Compound & Symmetry & Case & Functional & Result & experiment \\
\hline
CsCdScSe3 & Cmcm & - & r²SCAN+rVV10, harmonic, at constant volume & lattice specific heat at 298 K in the harmonic approximation (r2SCAN) 144.6 J/(mol K) & - \\
bcc Li & - & at 3 GPa & DFT (PBEsol) & isobaric heat capacity at 300 K 22.37 J/(mol K); entropy at 298.15 K 24.76 J/(mol K) & Li (Im-3m) at ambient pressure: standard entropy = 28 J/(mol K) (298.2 K, heat capacity integration); Li (bcc, Im-3m) at ambient pressure: heat capacity = 24.86 J/(mol K) (293 K) \\
Th2RuN3 & Immm & element: N & PET-MAD, harmonic, at constant volume, on a structure that the potential relaxed and DFT didn't & harmonic heat capacity at 298 K by a learned potential 125.4 J/(mol K) & - \\
rock-salt CsCl & - & - & PET-OMAD-S (machine-learned potential) & mean linear thermal expansivity at 300 K 44.47 10⁻⁶/K; Grüneisen γ(300 K) 1.903; isobaric heat capacity at 300 K 52.98 J/(mol K); entropy at 298.15 K 105.62 J/(mol K) & CsCl (CsCl structure, Pm-3m): Grüneisen parameter = 1.98 (low-temperature limit (T to 0 K)); CsCl (Pm-3m): linear thermal expansion coefficient = 50 10⁻⁶/K (298 K), heat capacity = 12.6 cal/(mol K) (298 K), standard entropy = 101.17 J/(mol K) (298 K) \\